Calculated properties

* Sr2Cu2ZnO2S2 (space group I4/mmm), (100) face, 6.0 Å film: DFT-LDA (remark: doubtful: it includes the strain energy of another functional's geometry) γ_surf 1.0 J m⁻²
* Ba2BiIrO6 (space group R-3), (10-1) face: r2SCAN meta-GGA γ_surf 0.7 J m⁻²